Computed values

chalcopyrite MgGeAs2 by r2SCAN meta-GGA (remark: without LO-TO splitting) -> ω_max(Γ) 293 cm⁻¹
MnRu5Si4 (P4/mmm) by mBEEF (remark: not the ground state) -> magnetic moment 0.38 μ_B/atom
Hf2ZnAl2 (C2/m) by r2SCAN meta-GGA -> interband contribution to ε_2 at 0.5 eV 61, interband contribution to ε_2 at 0.75 eV 37, interband contribution to ε_2 at 1 eV 27, interband contribution to ε_2 at 1.25 eV 25, interband contribution to ε_2 at 1.5 eV 21, interband contribution to ε_2 at 2 eV 18
cubic LiZn(100)/tetragonal CdZnTe2(100) [zincblende (110)] by r2SCAN+rVV10 with HSE06 band edges (remark: this method failed a lab check: a barrier's change between two metals on one substrate) -> E_c − E_F at the interface 0.41 eV, E_F − E_v at the interface 1.12 eV